{"compound": "NiAl2TiO6", "space_group": "R3", "method": "r2SCAN+U", "shear modulus G [GPa]": 119, "Young modulus [GPa]": 304}
{"compound": "Li2Sn(OH)6·2H2O", "space_group": "P21/c", "method": "DFT-r2SCAN", "shear modulus G [GPa]": 18.9, "Young modulus [GPa]": 48.2, "Poisson's coefficient ν": 0.27, "mass density [g cm⁻³]": 2.61, "bulk modulus under hydrostatic loading [GPa]": 33.8, "universal anisotropy factor AU": 0.42}
{"compound": "Sr5Ge2N6", "space_group": "C2/c", "method": "DFT-r2SCAN", "shear modulus G [GPa]": 36.0, "Young modulus [GPa]": 94.2, "Poisson's coefficient ν": 0.31, "mass density [g cm⁻³]": 4.88, "bulk modulus under hydrostatic loading [GPa]": 80.4, "universal anisotropy factor AU": 1.1}
{"compound": "Ba2AgAl2", "space_group": "C2/c", "method": "DFT-r2SCAN", "shear modulus G [GPa]": 14.6, "Young modulus [GPa]": 38.0, "Poisson's coefficient ν": 0.30, "mass density [g cm⁻³]": 4.61, "bulk modulus under hydrostatic loading [GPa]": 31.5, "universal anisotropy factor AU": 2.6}
{"compound": "Y2RhAg", "space_group": "P4/mmm", "method": "DFT-r2SCAN", "shear modulus G [GPa]": 28.6, "Young modulus [GPa]": 77.5, "Poisson's coefficient ν": 0.35, "mass density [g cm⁻³]": 7.37, "bulk modulus under hydrostatic loading [GPa]": 88.0, "universal anisotropy factor AU": 0.02}
{"compound": "LaIr2Ga3", "space_group": "Cmcm", "method": "DFT-r2SCAN", "shear modulus G [GPa]": 48.8, "Young modulus [GPa]": 131, "Poisson's coefficient ν": 0.34, "mass density [g cm⁻³]": 11.1, "bulk modulus under hydrostatic loading [GPa]": 133, "universal anisotropy factor AU": 0.70}
{"compound": "Ba2Te2S5", "space_group": "P-1", "method": "r2SCAN+rVV10", "shear modulus G [GPa]": 10.4, "Young modulus [GPa]": 27.6, "Poisson's coefficient ν": 0.33, "mass density [g cm⁻³]": 4.23, "bulk modulus under hydrostatic loading [GPa]": 22.8, "universal anisotropy factor AU": 5.3}
{"compound": "Sr2LaSe3", "space_group": "P-3m1", "method": "r2SCAN+rVV10", "shear modulus G [GPa]": 33.6, "Young modulus [GPa]": 83.9, "Poisson's coefficient ν": 0.25, "mass density [g cm⁻³]": 5.19, "bulk modulus under hydrostatic loading [GPa]": 55.4, "universal anisotropy factor AU": 1.3}
{"compound": "SrNi2Cu3", "space_group": "P6/mmm", "method": "DFT-r2SCAN", "shear modulus G [GPa]": 47.8, "Young modulus [GPa]": 125, "Poisson's coefficient ν": 0.31, "mass density [g cm⁻³]": 7.38, "bulk modulus under hydrostatic loading [GPa]": 107, "universal anisotropy factor AU": 0.35}
{"compound": "Na2Sn2O3", "space_group": "I213", "method": "DFT-r2SCAN", "shear modulus G [GPa]": 26, "Young modulus [GPa]": 62}
{"compound": "La4Ti5Si4O22", "space_group": "C2/m", "method": "r2SCAN+U", "shear modulus G [GPa]": 72.6, "Young modulus [GPa]": 188, "Poisson's coefficient ν": 0.30, "mass density [g cm⁻³]": 4.89, "bulk modulus under hydrostatic loading [GPa]": 155, "universal anisotropy factor AU": 0.34}
{"compound": "Na3VF6", "space_group": "P21/c", "method": "r2SCAN+U", "shear modulus G [GPa]": 26.3, "Young modulus [GPa]": 67.7, "Poisson's coefficient ν": 0.29, "mass density [g cm⁻³]": 3.15, "bulk modulus under hydrostatic loading [GPa]": 52.3, "universal anisotropy factor AU": 0.29, "measured": "density = 3.09 g/cm³ (cryolite, powder)"}
{"compound": "MgSeF6", "space_group": "P21/c", "method": "DFT-r2SCAN", "shear modulus G [GPa]": 29.5, "Young modulus [GPa]": 64.5, "Poisson's coefficient ν": 0.09, "mass density [g cm⁻³]": 3.41, "bulk modulus under hydrostatic loading [GPa]": 25.3, "universal anisotropy factor AU": 2.3}
{"compound": "Y6C2Bi3", "space_group": "I4/mmm", "method": "r2SCAN+rVV10", "shear modulus G [GPa]": 38.3, "Young modulus [GPa]": 96.7, "Poisson's coefficient ν": 0.26, "mass density [g cm⁻³]": 6.83, "bulk modulus under hydrostatic loading [GPa]": 67.7, "universal anisotropy factor AU": 0.40}
{"compound": "YAgSn2", "space_group": "P4/mmm", "method": "DFT-r2SCAN", "shear modulus G [GPa]": 25.2, "Young modulus [GPa]": 67.5, "Poisson's coefficient ν": 0.34, "mass density [g cm⁻³]": 7.68, "bulk modulus under hydrostatic loading [GPa]": 70.1, "universal anisotropy factor AU": 0.55}
{"compound": "KYGeS4", "space_group": "P21", "method": "r2SCAN+rVV10", "shear modulus G [GPa]": 17.6, "Young modulus [GPa]": 44.1, "Poisson's coefficient ν": 0.25, "mass density [g cm⁻³]": 3.14, "bulk modulus under hydrostatic loading [GPa]": 28.1, "universal anisotropy factor AU": 1.1}
{"compound": "Sr2YCu2GaO7", "space_group": "Ima2", "method": "DFT-r2SCAN", "shear modulus G [GPa]": 64.0, "Young modulus [GPa]": 164, "Poisson's coefficient ν": 0.28, "mass density [g cm⁻³]": 5.67, "bulk modulus under hydrostatic loading [GPa]": 124, "universal anisotropy factor AU": 0.24, "measured": "density = 5.678 g/cm³ (single crystal, 153 K, X-ray density, single-crystal X-ray diffraction)"}
{"compound": "Mn(SCN)2", "space_group": "C2/m", "method": "r2SCAN+rVV10", "shear modulus G [GPa]": 11.4, "Young modulus [GPa]": 29.2, "Poisson's coefficient ν": 0.28, "mass density [g cm⁻³]": 2.33, "bulk modulus under hydrostatic loading [GPa]": 19.1, "universal anisotropy factor AU": 4.0}
{"compound": "VMoCoPt", "space_group": "Pmmm", "method": "DFT-r2SCAN", "shear modulus G [GPa]": 128, "Young modulus [GPa]": 326, "Poisson's coefficient ν": 0.27, "mass density [g cm⁻³]": 12.3, "bulk modulus under hydrostatic loading [GPa]": 239, "universal anisotropy factor AU": 0.91}
{"compound": "Ba4Nb14O23", "space_group": "Cmmm", "method": "DFT-r2SCAN", "shear modulus G [GPa]": 98.2, "Young modulus [GPa]": 250, "Poisson's coefficient ν": 0.27, "mass density [g cm⁻³]": 6.83, "bulk modulus under hydrostatic loading [GPa]": 179, "universal anisotropy factor AU": 0.51}
{"compound": "tetragonal BiCoO3", "space_group": "P4mm", "method": "DFT-r2SCAN", "shear modulus G [GPa]": 40, "Young modulus [GPa]": 104}
{"compound": "double perovskite Ba2FeReO6", "method": "DFT-r2SCAN", "shear modulus G [GPa]": 77, "Young modulus [GPa]": 200}
{"compound": "ordered InAs0.5P0.5", "space_group": "I-42d", "method": "r2SCAN+rVV10", "shear modulus G [GPa]": 31, "Young modulus [GPa]": 81}
{"compound": "V3Ga2N", "space_group": "P4132", "method": "DFT-r2SCAN", "shear modulus G [GPa]": 122, "Young modulus [GPa]": 309, "Poisson's coefficient ν": 0.26, "mass density [g cm⁻³]": 7.22, "bulk modulus under hydrostatic loading [GPa]": 215, "universal anisotropy factor AU": 0.01, "measured": "density = 7.01 g/cm³ (cubic, calculated from lattice parameter)"}